At the r2SCAN+U+rVV10 level, CrCl2F (space group Immm) shows an exfoliation energy of 13.9 meV/Å², an exfoliation energy of 45 meV/atom, a layer ionisation energy of 7.62 eV and a layer electron affinity of 5.05 eV.

According to r2SCAN+rVV10, Ta₂Te₃ (space group P2₁/m) has an exfoliation energy of 23.3 meV/Å², an exfoliation energy of 85 meV/atom, a layer states at Fermi level of 0.25 per eV per atom, a layer band overlap of 0.14 eV and a layer work function of 4.53 eV.

According to r2SCAN+rVV10, SnGeSe₃ (space group P-31m) has an exfoliation energy of 19.8 meV/Å², an exfoliation energy of 76 meV/atom, an exfoliation energy from a better stacking of 20.3 meV/Å², a layer states at Fermi level of 0.46 per eV per atom and a layer work function of 5.17 eV.

At the r2SCAN+U+rVV10 level, CeFeCl₆ (space group C2/m) shows an exfoliation energy of 13.2 meV/Å², an exfoliation energy of 62 meV/atom, a layer ionisation energy of 7.44 eV, a layer electron affinity of 6.64 eV and a layer thickness between outermost nuclei of 3.55 Å.

At the r2SCAN+rVV10 level, PaSbSe₄ (space group C2/m) shows an exfoliation energy of 16.1 meV/Å², an exfoliation energy of 78 meV/atom and a layer ionisation energy of 6.00 eV.

According to r2SCAN+rVV10, KHSe₃ (space group P-1) has an exfoliation energy of 15.8 meV/Å², an exfoliation energy of 64 meV/atom, an exfoliation energy without relaxing the layer of 19.0 meV/Å² and a layer ionisation energy of 5.02 eV.

At the r2SCAN+rVV10 level, SbAsS₃ (space group P2₁/c) shows an exfoliation energy of 18.7 meV/Å², a depth of a free layer's highest filled level below the vacuum's of 5.93 eV, a net moment of a free layer of 0 μB per nm², a calculated excess of a free layer's least direct gap over its band gap of 0.14 eV and a calculated excess of a free layer's band gap over the crystal's of 0.47 eV.

At the r2SCAN+rVV10 level, GaVSe₃ (space group P2₁/m) shows an exfoliation energy of 17.0 meV/Å², an exfoliation energy of 40 meV/atom, an exfoliation energy from a better stacking of 17.3 meV/Å² and a layer ionisation energy of 5.70 eV.